DFT (r2SCAN) predicts that Mg2Ge2As3P (#5) has a formation energy of -0.4 eV/atom.